When Ni2Rh2AsP in P4mm, no. 99 is calculated with r2SCAN, the unscreened plasma energy of free electrons is 3.27 eV, the least unscreened plasma energy over polarisations is 2.94 eV, the lowest plasmon is 20.07 eV, the sunlight absorbed by an opaque piece is 48 %, the daylight through a 10 nm film is 22 % and the width of hyperbolic range is 0.00 eV.
We ran r2SCAN with spin–orbit coupling on holes in Pb2Te3 in C2/c, no. 15 (remark: The undoped crystal's own electrons and holes change the coefficient by 10 μV/K or more up to 10¹⁸ per cm³ at 300 K, up to 10¹⁹ at 600 K and up to 10²⁰ at 900 K, and the second set's often at heavier doping and lower temperature too. Those values hang on the gap, and on giving electrons and holes the same relaxation time. r2SCAN usually makes a gap too narrow. HSE06 gives these bands a gap of 0.42 eV) and found that its Seebeck coefficient at 300 K (doping 1e+18 per cm³) is 495 μV/K, its Seebeck coefficient at 300 K (doping 1e+19 per cm³) is 315 μV/K, its Seebeck coefficient at 300 K (doping 1e+20 per cm³) is 142 μV/K and its Seebeck coefficient at 300 K (doping 1e+21 per cm³) is 40 μV/K.
When NaSrFeH6 in F-43m, no. 216 is calculated with r2SCAN, the electrons per atom (filled shells, Fe 3d) is 6.9, the band centre from the valence band top (filled shells, Fe 3d) is -1.45 eV, the electrons per atom (filled shells, H 1s) is 1.4 and the band centre from the valence band top (filled shells, H 1s) is -3.11 eV.
We ran r2SCAN on MgPd4Ag4 in I4/mmm, no. 139 and found that its field gradient Vzz (Mg) is 0.68 ×10²¹ V/m², its field gradient's asymmetry (Mg) is 0.00, its quadrupole coupling size (Mg) is 3.29 MHz, its highest NQR line (Mg) is 0.987 MHz, its field gradient Vzz (Pd) is 3.00 ×10²¹ V/m² and its field gradient's asymmetry (Pd) is 0.33.
When Zr3TaN2 in Cmcm is calculated with HSE06, the calculated band gap is 0.00 eV.
When Cd3BeTe4 in P-43m, no. 215 is calculated with r2SCAN shifted to the HSE06 gap with spin–orbit coupling, the direct absorption at 589 nm is 2.3 per μm and the efficiency of an ideal solar cell 0.5 μm thick by direct absorption is 23.6 %.
We ran r2SCAN+rVV10 shifted to the HSE06 gap on Cs4BrCl3 in Pm-3m, no. 221 and found that its onset of direct absorption at 10 per μm is 6.47 eV, its direct absorption at 589 nm is 0.00 per μm and its efficiency of an ideal solar cell 0.5 μm thick by direct absorption is 0.0 %.
When Co2NiRu5Ge2Si6 in P1 is calculated with r2SCAN, the volume is 12.6 Å³ per atom.
When Ta4NiP in P4/mcc is calculated with PBEsol with spin–orbit coupling, the superconducting gap is 0.29 meV, the gap spread is 30 %, the London penetration depth is 87 nm, the coherence length is 110 nm, the Sommerfeld coefficient with phonon enhancement is 18 mJ/(K² mol of formula units) and the states of both spins at Fermi level is 0.81 per eV per atom.
When Bi4Ir6O19 in I23, no. 197 is calculated with r2SCAN, the shear modulus is 51 GPa and the Young's modulus is 134 GPa.
When Mg4Cu2Zn3 in C2/m, no. 12 is calculated with r2SCAN, the field gradient Vzz (Cu) is 2.52 ×10²¹ V/m², the field gradient's asymmetry (Cu) is 0.74, the quadrupole coupling size (Cu) is 13.4 MHz and the highest NQR line (Cu) is 7.30 MHz.
When Zr3N2 in Immm is calculated with r2SCAN, the nearest neighbours (Zr–N) is 2.25 Å.
We ran AM05 on body-centered cubic vanadium ([111] axis strained uniaxially by +1.5%) (remark: doubtful: the average over energy may be far from the value at the Fermi level itself, and can even change the other way) and found that its density of states within about 0.2 eV of the Fermi level is 1.745 states/eV per atom.
When Au6Zn2Ga in C2/m, no. 12 is calculated with r2SCAN, the states at the Fermi level per eV per atom of its element (Au 5d) is 0.086, the states at the Fermi level per eV per atom of its element (Zn 3d) is 0.006, the states at the Fermi level per eV per atom of its element (Ga 4s) is 0.14 and the states at the Fermi level per eV per atom of its element (Ga 4p) is 0.37.
We ran r2SCAN and HSE06 on GaMoSbO6 in P42nm, no. 102 and found that its highest polar longitudinal frequency is 764 cm-1.
We ran r2SCAN on ZrGe2O6 in P-31m, no. 162 and found that its electronic permittivity is 4.28, its ionic permittivity is 16.3, its refractive index is 2.07, its birefringence is 0.004, its reflectance below the gap is 0.121 and its electronic polarisability is 11.7 Å³ per formula unit.
We ran r2SCAN+rVV10 on silver orthoborate in P63/mmc, no. 194 and found that its formation energy is -0.95 eV per atom.
When strontium orthostannate in P21/c, no. 14 (+1.6% strain along the [010] axis, no transverse cell relaxation) is calculated with PBEsol (remark: doubtful), the hole mass (harmonic mean over directions) is 3.241 m_e.
We ran r2SCAN on IrSnP in P21/c, no. 14 and found that its electrons per atom (filled shells, P 3p) is 3.4 and its band centre from the Fermi level (filled shells, P 3p) is -4.15 eV.
We ran r2SCAN on a Fe3Al2Si4(010) slab in Cmcm, no. 63 (top layer Si, then 2 Al) and found that its tensile surface stress averaged over directions is 2.0 N/m.
When F on O's site in delafossite AgInO2 in R-3m (in equilibrium with the phases into which the crystal would decompose) is calculated with r2SCAN with HSE06 band edges (remark: further charges may be stable), the formation energy with Fermi level at valence band top (charge +1) is -0.18 eV and the formation energy with Fermi level at valence band top (charge 0) is 1.37 eV.
When CrFeP in Pnma, no. 62 is calculated with GW (G₀W₀@r2SCAN), the calculated band gap is 0.48 eV.
When electrons in SrAg2O4 in I41/a is calculated with HSE06 with spin–orbit coupling, the Seebeck coefficient at 900 K (doping 1e+18 per cm³) is -745 μV/K, the Seebeck coefficient at 900 K (doping 1e+19 per cm³) is -546 μV/K, the Seebeck coefficient at 900 K (doping 1e+20 per cm³) is -349 μV/K and the Seebeck coefficient at 900 K (doping 1e+21 per cm³) is -156 μV/K.
When Li2Sr6Cr2ON8 in P-1, no. 2 is calculated with r2SCAN, the bulk modulus is 82 GPa.